Calculated properties

Formula, Space group, System, Functional, Remark, Result
AlAs (aluminium arsenide), -, (C_As–Va_Al) defect complex, HSE06, C_As–v_Al can rearrange into a lower defect; v_Al can rearrange into a lower defect, binding energy Eb for C_As⁻¹ + Va_Al⁰ → (C_As-Va_Al)⁻¹ (positive = bound) -0.27 eV; binding energy Eb for C_As⁻¹ + Va_Al⁻¹ → (C_As-Va_Al)⁻² (positive = bound) -0.50 eV; binding energy Eb for C_As⁻¹ + Va_Al⁻² → (C_As-Va_Al)⁻³ (positive = bound) -0.76 eV
CoH3Lu, Cmcm, "Va_Co⁰ center, 30 atoms per supercell, pure elements as reference", HSE06, doubtful: it includes the strain energy of another functional's geometry, ΔEf -1.62 eV
GeSe2Sn, P21/m, -, r²SCAN+rVV10, -, C11 35.2 GPa; C12 33.6 GPa; C13 12.6 GPa; C22 81.7 GPa; C23 11.5 GPa; C33 52.6 GPa
Ge2SiS4, P21/c, "N on S's site, site 4e at 0.19 0.62 0.71", HSE06, -, donor level (+1/0) above Ev 0.66 eV; donor level (+1/0) below Ec 2.39 eV; acceptor level (0/-1) above Ev 0.76 eV; acceptor level (0/-1) below Ec 2.28 eV
BaF11Y3, P-1, -, HSE06, -, theoretical band gap 9.49 eV
Au3RuSc4, P4/mmm, -, r2SCAN, -, 450 nm reflectance 35 %; 550 nm reflectance 43 %; 633 nm reflectance 44 %; 650 nm reflectance 45 %
AlNbRu2, Fm-3m, "Mg_Al center, 1/8 substitution", HSE12, -, electronic density of states near the Fermi level (within about 0.4 eV) 0.156 states/eV per atom
Ni6PtRu, P4/mmm, -, r2SCAN, -, interband ε2 at 0.5 eV 66; interband ε2 at 0.75 eV 52; interband ε2 at 1 eV 47; interband ε2 at 1.25 eV 43; interband ε2 at 1.5 eV 36; interband ε2 at 2 eV 30
RbGaSbH, P3m1, "(11-20) surface, 10.9 Å film", N12, -, surface electron affinity 2.13 eV
AuBa2GaZn6, C2/m, -, r2SCAN, -, Ba 5d partial density of states at the Fermi level per eV per Ba atom 0.69; Au 5d partial density of states at the Fermi level per eV per Au atom 0.065; Zn 3d partial density of states at the Fermi level per eV per Zn atom 0.007; Ga 4s partial density of states at the Fermi level per eV per Ga atom 0.025; Ga 4p partial density of states at the Fermi level per eV per Ga atom 0.44
GaNbO4 (gallium orthoniobate), C2/m, -0.75% uniaxial deformation along [100], LDA, doubtful, hole effective mass (harmonic mean over directions) 2.442 m0
BeNa2S4Si, I-4, -, r2SCAN, -, heat of formation -1.17 eV atom⁻¹
HfW, P21/m, -, PBEsol, -, "electronic density of states near the Fermi level (within about 0.2 eV) 0.982 states/eV per atom; mean Fermi velocity ⟨vF⟩ 3.756 10⁵ m/s; direction-averaged Drude plasma frequency 5.419 eV; product of resistivity and electron mean free path, averaged over directions 8.239 10⁻¹⁶ Ω m²"
Mg2SeTe3Zn2, P3m1, -, SevenNet-0+D3(BJ) (machine-learned potential), without LO-TO splitting, ω_max(Γ) 283 cm-1
monoclinic hafnium(IV) oxide, -, (Si_Hf–Y_Hf) defect complex, HSE06, some electrons of Si_Hf–Y_Hf(-3) may be the host's own; some electrons of Si_Hf(-2) may be the host's own, binding energy Eb for Si_Hf⁻² + Y_Hf⁻¹ → (Si_Hf-Y_Hf)⁻³ (positive = bound) -0.15 eV
BN (boron nitride), Fmm2, -, r²SCAN and r²SCAN+rVV10, signs depend on the cell's orientation, linear electrooptic coefficient r33 (electronic only) -2.90 pm/V; linear electrooptic coefficient r13 (electronic only) 2.89 pm/V; linear electrooptic coefficient r51 (electronic only) 2.87 pm/V; linear electrooptic coefficient r23 (electronic only) 1.02 pm/V; linear electrooptic coefficient r42 (electronic only) 0.59 pm/V
Cs3Ho3NpS8, R-3m, -, r²SCAN+rVV10, -, avg. Bader vol. (Cs) 36.2 Å3; avg. Bader vol. (Ho) 15.3 Å3; avg. Bader vol. (Np) 19.0 Å3; avg. Bader vol. (S) 32.4 Å3
CrHf2N3, Immm, (001)-plane biaxial strain: +0.75%, HSE06, -, theoretical band gap 0.00 eV
C2H15MgNO11S, P-1, -, r2SCAN, -, r2SCAN Eg w/o SOC 5.96 eV
Ca4LuO(BO3)3 (LuCOB), Cm, -, r2SCAN, -, vibrational contribution to the free energy at 50 K 87 meV atom⁻¹; vibrational contribution to the free energy at 100 K 85 meV atom⁻¹; vibrational contribution to the free energy at 200 K 77 meV atom⁻¹; vibrational contribution to the free energy at 298 K 62 meV atom⁻¹; vibrational contribution to the free energy at 600 K -17 meV atom⁻¹; vibrational contribution to the free energy at 1000 K -174 meV atom⁻¹
Ge2NSr2Tc2, C2/m, -, r2SCAN, -, worst-axis ρ0λ 54.5 ×10⁻¹⁶ Ω m²
BBe2F2FrO3, R32, "(0001)-plane biaxial strain: +2%, cell clamped out of plane", HSE06+BSE, -, Eb (lowest direct exciton) 0.973 eV; BSE refractive index at 589 nm 1.584
BaFeNpO5, C2/c, -, r²SCAN+U shifted to the HSE06 gap, -, principal index of refraction at λ = 589 nm with vibration direction 21° from c 2.30; RI at 589 nm (vibration direction 42° from a) 2.47; refractive index n along [010] at λ = 589 nm 2.79
F-43m AlSb(110) on C2/m MnPS3(001), -, -, r²SCAN+rVV10 with HSE06 band edges, -, band offset VBM(AlSb) − VBM(MnPS3) 1.83 eV; band offset CBM(AlSb) − CBM(MnPS3) 0.393 eV